With r2SCAN meta-GGA, we obtain for tetragonal Zr<sub>8</sub>Ti [I4/mmm, #139] a L* of 79, a CIE a* of 3, a CIE b* of 3 and a C* (CIELAB color) of 4.

Calculations on a (11-1)-oriented monoclinic LaAgW<sub>2</sub>O<sub>8</sub> surface [C2/m, #12] (outermost layer 2 O, subsurface WO, from the bulk band edges) with HSE06 hybrid DFT yield a surface electron affinity (EA) of 2.8 eV.

Calculations on tetragonal MoPt<sub>3</sub>Cu<sub>2</sub> [P4/mmm, #123] with PET-MAD-S 1.6 (machine-learned potential) yield a G<sub>H</sub> of 97.51 GPa, a VRH Young's modulus of 251.7 GPa, an elastic tensor component C<sub>11</sub> of 333.5 GPa, an elastic tensor component C<sub>12</sub> of 111.9 GPa, an elastic tensor component C<sub>13</sub> of 158.0 GPa and an elastic tensor component C<sub>33</sub> of 277.9 GPa.

Calculations on trigonal Pd<sub>3</sub>TeSe<sub>5</sub> [P3m1, #156] (in the unit cell of Pt<sub>3</sub>TeSe<sub>5</sub>) with rVV10 yield a lowest optical phonon frequency at Γ (imaginary shown as negative) of 25.36 cm⁻¹.

With r2SCAN meta-GGA, we obtain for a (010)-oriented monoclinic CsBC<sub>2</sub>F<sub>8</sub> surface [P2<sub>1</sub>/m, #11] a γ<sub>surf</sub> of 0.1 J/m2.

Calculations on a defect pair of La incorporated on the Al sublattice and an Al vacancy defect in α-Al<sub>2</sub>O<sub>3</sub> [R-3c, #167] with HSE06 hybrid DFT (remark: La_Al–v_Al(0) can rearrange into a lower defect; the host may rearrange around La_Al–v_Al(0); La_Al–v_Al can rearrange into a lower defect) yield an E(0/1-) - E<sub>VBM</sub> of 2.06 eV and an E<sub>CBM</sub> - E(0/1-) of 6.05 eV.

Calculations on orthorhombic NbTe<sub>3</sub> [Cmcm, #63] with optB86b-vdW yield an interlayer sliding barrier of 9.90 meV/Å^2 and an interlayer slip barrier (harder-to-shear interface if there are two) of 9.90 meV/Å^2.

Calculations on K2CaH4 [I4/mmm] with HSE06 hybrid DFT yield a theoretical smallest valence-to-conduction band separation at the same k-point of 4.63 eV and a theoretical E<sub>gap</sub> with SO coupling of 4.56 eV.